DFT results

When Sn4Au3 (C2/m) is calculated with PBEsol, the volume of the unit cell is 329.6 Å³ and the number of atoms in the cell is 14. When NbPO5 (P4_2) is calculated with r2SCAN, the unit cell volume is 296.2 Å³ and the number of atoms in the cell is 28. When GaInB2As4 (P1) is calculated with PBEsol, the cell volume is 454.9 Å³ and the number of formula units Z is 3. When AlCO3F (P-62c) is calculated with r2SCAN, the unit-cell volume is 148.1 Å³ and the number of atoms in the cell is 12. When Re4Y2Si2BC (C2/m) is calculated with PBE, the cell volume (20 atoms) is 318.9 Å³. When ordered Ca0.5Sr0.5Cd (R3m) is calculated with PBEsol, the unit cell volume (hexagonal axes) is 398.1 Å³, the number of atoms in the cell is 12 and the volume per atom is 33.17 Å³. We ran LDA on Zr7N8 (Fmm2) and found that its unit-cell volume is 2930 Å³ and its number of formula units Z is 16. We ran EAM (force field) on CuCo2Zr3 (P4/mmm) and found that its unit cell volume is 96.75 Å³ and its number of formula units Z is 1. We ran PET-OMat-S (machine-learned potential) on Al3Ga5Sb5As3 (Pm) and found that its unit cell volume is 449.2 Å³ and its number of formula units Z is 1. We ran PBEsol on Ag2Ba3P4 (C2/m) and found that its cell volume (18 atoms) is 436.6 Å³ and its volume per atom is 24.25 Å³. When In2NAs (P3m1) is calculated with MACE-MPA-0 (machine-learned potential), the unit-cell volume (Z = 1) is 87.56 Å³. When Sn6H18F2N2Pd (C2/m) is calculated with rVV10, the cell volume (58 atoms) is 878.1 Å³. We ran MACE-MPA-0 (machine-learned potential) on CaBaZr2O6 (P4/mmm) and found that its cell volume V (10 atoms) is 149.0 Å³. We ran HSE06 on Ti2LiN3 (Cmcm) and found that its volume of the conventional unit cell (Z = 4) is 264.5 Å³. When HfGe2TiO8 (Cmmm) is calculated with PBE, the unit-cell volume is 258.2 Å³ and the number of formula units Z is 2. We ran r2SCAN on Ga6IrSr2 (P-3m1) and found that its unit cell volume (Z = 1) is 181.7 Å³.